Computed values

[DFT-r2SCAN] RuIrF6 [R-3]: theoretical density = 6.94 g/cm^3, decomposition energy (negative if stable) = 20 meV atom⁻¹, crystal binding energy relative to isolated atoms = 4.03 eV atom⁻¹